Computed values

Within PET-MAD-S 1.6 (machine-learned potential), Cu2ZnSnSe2Te2 (Fmm2, no. 42) is found to have a volume of the unit cell (Z = 4) of 828.8 Å³.
Tl3AsTe3 (R3m, no. 160) was studied in r²SCAN+rVV10, where its unit cell volume (hexagonal axes, 21 atoms) equals 733.7 Å³.